Simulation summary

1. monoclinic ZrPu<sub>2</sub>Na<sub>3</sub>S<sub>6</sub> [C2/m, No. 12]: r²SCAN magnetic moment on the plutonium atom 4.88 Bohr magnetons, magnetic moment on the zirconium atom 0.26 Bohr magnetons
2. trigonal MoScLaO<sub>6</sub> [P312, No. 149]: r²SCAN first-order pressure coefficient of the electronic gap 7.0 meV/GPa, calculated V(dE_g/dV) -0.91 eV, calculated rate of change of the minimum vertical gap with the natural logarithm of volume -0.38 eV, K 130 GPa